Calculated properties

## Br1 In1 O4 Sb2 (P4/mmm)
HSE06 results
electron effective mass m*: 0.26 m_e

## Cl6 Pb1 Ru1 (C2/m)
r2SCAN+rVV10 results
electron effective mass m*: 14.00 m_e

## Na2 Np1 Se4 Y1 (P2/m)
r2SCAN+rVV10 results
electron effective mass m*: 0.48 m_e

## Ag2 Hg1 O1 Si1 Te3 (Cm)
PBEsol results
remark: doubtful: the gap is so narrow that the bands may be inverted
electron effective mass m*: 0.11 m_e

## Be1 Cd1 Hg1 Se3 (Cm)
TM results
electron effective mass m*: 0.10 m_e

## BeCdGe2P4 (I-4)
r2SCAN results
electron effective mass m*: 0.27 m_e

## CaCdFeF6 (P42nm)
r2SCAN+U results
electron effective mass m*: 0.56 m_e

## Ca3 Hf1 O8 Sr3 (C2/m), +2% uniaxial strain along [001], other dimensions held
PBEsol results
electron effective mass m*: 0.67 m_e

## Mn1 Na1 O4 Pd1 (Imma)
r2SCAN+U results
electron effective mass m*: 0.95 m_e

## GaC₄N₂H₄Cl₃ (C2/c)
r2SCAN+rVV10 results
electron effective mass m*: 4.70 m_e

## C₄H₇N₃Se₂ (P2₁/c)
LDA results
remark: doubtful: the cells may differ in a second way, such as a distortion that only some of them made, so their differences needn't come from the stated change
electron effective mass m*: 0.58 m_e

## Mg2 N2 Zn1 (C2/m)
r2SCAN+D3(BJ) results
electron effective mass m*: 0.22 m_e

## Ba2 Eu1 I6 (P6̄2m)
r2SCAN+rVV10 results
electron effective mass m*: 0.50 m_e

## Al1 In4 P4 Sb1 (Imm2)
WC results
remark: doubtful: the gap is so narrow that the bands may be inverted
electron effective mass m*: 0.04 m_e

## Au1 In1 Se3 Sn1 (Cmcm)
HISS+SOC results
electron effective mass m*: 0.27 m_e

## Cl6 Rb1 Sn1 Ti1 (C2)
r2SCAN+U+rVV10 results
electron effective mass m*: 16.00 m_e